| crystal | symmetry | theory | specific heat capacity at constant volume cV (T = 298 K) [J/(g K)] |
|---|---|---|---|
| Ba6SnNb4O18 | #166 | r²SCAN | 0.365 |
| NbV3O8 | #8 | r²SCAN+U | 0.590 |
| YBO2Te | #36 | r²SCAN | 0.340 |
| GaN | - | r²SCAN | 0.417 |
| YScGe2O7 | C2 | r²SCAN | 0.515 |
| RbMgI3 | Pnma | r²SCAN+rVV10 | 0.249 |
| Na3Eu(CO3)3 | #40 | r²SCAN | 0.663 |
| Ga(SO4)F | C2/c | r²SCAN | 0.624 |
| monoclinic wolframite-type CuWO4 | P2/c | r²SCAN | 0.356 |
| Cs2KMnF6 | #139 | r²SCAN+U | 0.474 |
| Zn2WO4 | #15 | r²SCAN+U | 0.362 |
| Co3(C2O4)(SeO3)2 | #12 | r²SCAN+U | 0.570 |
| LaFe3(BO3)4 | #155 | r²SCAN+U | 0.588 |
| AsPO4 | #62 | r²SCAN+rVV10 | 0.575 |
| RbDy(SO4)2 | Pnna | r²SCAN | 0.451 |
| Ba5SrTe6 | #12 | r²SCAN+rVV10 | 0.192 |
| CuBSeS | #9 | r²SCAN | 0.440 |
| Cu2AlBS4 | #82 | r²SCAN | 0.560 |